Calculations on the selenium vacancy in LaSeF (P6_3/mmc, No. 194) with DD-RSH-CAM (remark: further charges may be stable) yield a (1+/2+) CTL above the VBM of 2.75 eV and a (1+/2+) CTL below the CBM of 0.31 eV.